Within r²SCAN+SOC, triclinic C12H8P8 (P-1, triclinic) is found to have a valence-band spin splitting Δ_v of 0.00 meV, a coefficient α of the SOC-induced valence-band spin splitting of 0.00 eV Å, a magnitude of the conduction-band spin splitting of 0.00 meV and a k-linear conduction-band spin-splitting coefficient of 0.00 eV Å. LiCa3OsO6 (R-3c) was studied in r2SCAN, where its cohesive energy with SOC equals 5.49 eV per atom.